Computed values

SnCdS2 (C2)
functional: TM
remark: doubtful: it relaxed to a cell whose proportions differ from the given one's by over 8%
formation energy: -0.5 eV/atom

Cd$_{2}$MgSrF$_{8}$ (P2/m)
functional: DFT-r2SCAN
formation energy: -3.2 eV/atom

V5MoSi2 (P-4m2)
functional: mBEEF
formation energy: -0.5 eV/atom

Ga$_{2}$AgLiS$_{4}$ (I$\bar{4}$)
functional: PBEsol+D3(BJ)
remark: doubtful: it includes the strain energy of another functional's geometry
formation energy: -0.8 eV/atom